We ran GGA-PBEsol on Al4NAs3 in No. 121 and found that its conventional cell volume is 302.1 Å³ and its number of atoms in the cell is 16.
We ran GGA-PBEsol on Ga3AlSr4O10 in No. 42 and found that its cell volume V is 946.8 Å³ and its number of formula units Z is 4.
We ran AM05 on rocksalt ScN in No. 225 and found that its volume of the unit cell (8 atoms) is 89.04 Å³.
We ran PET-OMat-S (machine-learned potential) on Ga4TeS3Se2 in No. 8 and found that its cell volume V is 564.3 Å³ and its number of formula units Z is 2.